r2SCAN meta-GGA gives tetragonal RuBaGe$_{3}$ in #107 a ΔE$_{f}$ of -0.4 eV/atom.
DFT (PBEsol) predicts that orthorhombic TiNi$_{4}$Si$_{3}$ in #35 has a ΔE$_{f}$ of -0.5 eV/atom.
r2SCAN meta-GGA gives orthorhombic GaPtLa$_{2}$ in #38 a ΔE$_{f}$ of -0.9 eV/atom.
PET-OMat-S (machine-learned potential) predicts that orthorhombic Al$_{6}$AgCoRu$_{2}$ in #38 has a ΔE$_{f}$ of -0.4 eV/atom.
r2SCAN+rVV10 predicts that monoclinic C$_{15}$H$_{14}$FeO$_{4}$ in #9 has a ΔE$_{f}$ of -0.2 eV/atom.
r2SCAN meta-GGA gives tetragonal Ga$_{5}$NiSc in #123 a ΔE$_{f}$ of -0.5 eV/atom.
RPA@r2SCAN predicts that Mn5Co in P-62m has a ΔE$_{f}$ of 0.0 eV/atom.
HSE06 hybrid DFT gives tetragonal InPtRh$_{2}$B in #123 (remark: doubtful: it includes the strain energy of another functional's geometry) a ΔE$_{f}$ of -0.6 eV/atom.
r2SCAN+rVV10 predicts that monoclinic Sc$_{2}$Na$_{3}$SbTe$_{6}$ in #12 has a ΔE$_{f}$ of -1.1 eV/atom.
r2SCAN meta-GGA gives trigonal Ga$_{2}$Zr$_{8}$C$_{3}$N$_{3}$ in #164 a ΔE$_{f}$ of -1.3 eV/atom.
r2SCAN+rVV10 gives Hg8Cd3FeTe12 in P1 a ΔE$_{f}$ of -0.2 eV/atom.
HSE06 hybrid DFT predicts that chalcopyrite lithium gallium selenide has a ΔE$_{f}$ of -1.0 eV/atom.
SCAN gives Ca2PdAgP2 in P-6m2 a ΔE$_{f}$ of -1.0 eV/atom.
r2SCAN meta-GGA predicts that NaCa2C6S2 in R3m has a ΔE$_{f}$ of -0.8 eV/atom.
r2SCAN+rVV10 predicts that monoclinic Sm$_{3}$NdS$_{6}$ in #11 has a ΔE$_{f}$ of -2.4 eV/atom.
DFT (PBEsol) gives HfO2 in P42/nmc a ΔE$_{f}$ of -3.6 eV/atom. As measured, HfO2 (phase not stated) has a formation enthalpy of -271.5 kcal/mol, or -3.924 eV/atom (298 K).
HSE06 hybrid DFT gives orthorhombic ZnAu$_{2}$Ba$_{2}$ in #71 (remark: doubtful: it includes the strain energy of another functional's geometry) a ΔE$_{f}$ of -0.5 eV/atom.
DFT (PBEsol) predicts that orthorhombic AlAgZn$_{2}$Ba$_{4}$ in #25 has a ΔE$_{f}$ of -0.2 eV/atom.
r2SCAN+rVV10 gives rhombohedral InAg$_{2}$NaCl$_{6}$ in #146 a ΔE$_{f}$ of -1.3 eV/atom.
r2SCAN meta-GGA predicts that triclinic Cu$_{4}$MgGa$_{2}$Al$_{2}$O$_{20}$As$_{4}$ in #1 has a ΔE$_{f}$ of -1.7 eV/atom.
PET-MAD-S 1.6 (machine-learned potential) predicts that orthorhombic Li$_{2}$KAs in #59 has a ΔE$_{f}$ of -0.7 eV/atom.
r2SCAN meta-GGA gives monoclinic RhSi (rhodium silicide) in #14 a ΔE$_{f}$ of -0.8 eV/atom. Experimentally, RhSi (P213) has a formation enthalpy of -122.17 kJ/mol, or -0.63312 eV/atom.
DFT (PBEsol) gives monoclinic ordered Mg$_{0.375}$Cd$_{0.25}$Zn$_{0.375}$O in #8 a ΔE$_{f}$ of -1.8 eV/atom.
r2SCAN meta-GGA gives W2MoNiB3 in Cmcm a ΔE$_{f}$ of -0.5 eV/atom.